Calculated properties

We ran DFT-r2SCAN on AgCuPO4 (I-4) and found that its P–O nearest-neighbor distance is 1.55 angstrom, its Cu–O nearest-neighbor distance is 1.95 angstrom and its Ag–O nearest-neighbor distance is 2.37 angstrom.